Calculated properties

HSE06 gives B₂InO₆Sr (R3̄) a unit-cell volume (hexagonal axes, Z = 3) of 376.3 Å³ and a volume per atom of 12.54 Å³.

rev-vdW-DF2 predicts that Hf2VNbSi4 (Pmmm) has a conventional cell volume (Z = 1) of 128.0 Å³ and a volume per atom of 16.00 Å³.

PBE predicts that NbO₆Sr₂Ti (P4/mmm) has a cell volume (10 atoms) of 128.5 Å³.

r²SCAN predicts that Ag₂F₈NiRh (P2/m) has a unit cell volume (12 atoms) of 165.5 Å³.

r²SCAN+rVV10 gives Cu₃Ni₃Pt₂ (Fmmm) a volume of the conventional unit cell (32 atoms) of 385.1 Å³ and a volume per atom of 12.03 Å³.

PBEsol predicts that In2C3N6 (C2/m) has a unit cell volume (Z = 2) of 252.1 Å³ and a volume per atom of 11.46 Å³.

HSE06 gives BNiO₂ (I4̄2d) a unit cell volume (Z = 4) of 126.9 Å³ and a volume per atom of 7.930 Å³.

r²SCAN predicts that Sr2Be2Si15 (R3) has a volume of the conventional unit cell (hexagonal axes, Z = 6) of 2392 Å³ and a volume per atom of 20.98 Å³.